Computed values

Within r2SCAN+rVV10, NH4Sm(C2O4)(SO4)·H2O in P21/c is found to have a closest H–O contact distance of 0.97 Å, a closest N–H contact distance of 1.02 Å, a closest C–O contact distance of 1.25 Å, a closest S–O contact distance of 1.47 Å and a closest Sm–O contact distance of 2.37 Å.